First-principles data

Yb4Se3S (Pm-3m) was studied in DFT-r2SCAN, where its unit cell volume equals 191.2 Å³, its number of formula units Z equals 1 and its volume per atom equals 23.91 Å³.